compound  space group  case  functional  remark  result
C8H18N2O9  P2/c, #13  -  r2SCAN meta-GGA  -  r2SCAN band gap without spin-orbit coupling 5.37 eV
NaCeP2Se6  P2_1/c, #14  on the r2SCAN+rVV10 structure  HSE06 hybrid DFT  -  theoretical smallest valence-to-conduction band separation at the same k-point 2.91 eV
PtxNb1−xSe2 (x = 0.952)  P-3m1, #164  random alloy  r2SCAN+rVV10  -  average Pt–Se nearest-neighbor distance 2.52 Å; average Nb–Se nearest-neighbor distance 2.62 Å
C8H8BrNTe2  P2_1, #4  -  PBEsol+D3(BJ)  -  near-Fermi-level density of states (DOS, window half-width ≈ 0.4 eV) 0.095 states/eV per atom
PbLa2F8  C2/m, #12  -  r2SCAN meta-GGA  -  convex hull distance ΔE_hull 22 meV per atom; atomization energy per atom 5.56 eV atom⁻¹; D_calc 6.65 g/cm³; formation energy with SOC -3.918 eV atom⁻¹
C14H24Cl2N4O10  P-1, #2  -  r2SCAN+rVV10  -  electron band mass 12.00 mₑ
La4Ni2Ga5  P2/m  -  r2SCAN meta-GGA  -  heat of formation -0.5 eV atom⁻¹
La2Ni3GaSn4  P-4m2, #115  -  r2SCAN meta-GGA  -  DOS at the Fermi level 0.42 per eV per atom
BaMg2PAs  P3m1, #156  -  GW (G0W0@HSE06)  -  theoretical electronic band gap 2.0 eV
junction between AgNbxSb1−xO3 (x = 0.75) and LaAlxSc1−xO3 (x = 0.75), (001) orientation, at the in-plane lattice constant of SrTiO3  -  -  a dielectric-dependent hybrid + SOC  this method failed a lab check: barrier for electrons  CBO (LaAl0.75Sc0.25O3 relative to AgNb0.75Sb0.25O3) 3.050 eV
RbNaMgSb  P4/nmm, #129  -  r2SCAN meta-GGA  -  smallest principal plasma frequency ħω_p 0.04 eV; second-highest principal plasma energy divided by the highest 1; solar absorptance α_s (flat surface) 67 %; visible light transmittance of a film 200 nm thick 7 %; negative of the ratio of the real to the imaginary part of the permittivity at 555 nm 0.00; optical reflectivity at a wavelength of 555 nm 26 %
EuMo6S8  P-1  (010) surface, ending in S over MoS  r2SCAN meta-GGA  -  work function 5.5 eV
BaZnAs  C2/m, #12  -  r2SCAN+rVV10  -  number of electrons in occupied 4p states per As atom 4.8; E_F-referenced center of mass of the occupied As 4p partial DOS -2.34 eV
tetragonal barium titanate  -  point defect Zr_Ba  DD-RSH-CAM  further charges may be stable; By its imaginary polar vibration the perfect crystal would distort at 0 K, and these numbers are for the undistorted form  zero-phonon line for hole capture in charge state +1 3.36 eV; Franck–Condon relaxation energy on hole trapping by the +1 charge state 1.20 eV; average phonon energy ⟨ħω⟩ for hole trapping at a defect of charge +1 79 meV; peak emission energy E_em for hole capture at charge +1 (if radiative) 2.16 eV; emission linewidth at 300 K for hole capture by the +1 charge state 0.76 eV
Pb4SSe2Te  C2/m, #12  -0.75% biaxial strain in the (001) plane  r2SCAN meta-GGA  -  orientationally averaged effective hole mass (harmonic average) 0.139 mₑ; ΔE vs. the undeformed cell 1.049 meV per atom; ⟨σ_∥⟩ (tension positive) -0.726 GPa
YPd4Cu6Au2 (0 1 0)  Immm, #71  -  r2SCAN meta-GGA  -  surface energy σ 1.5 J/m^2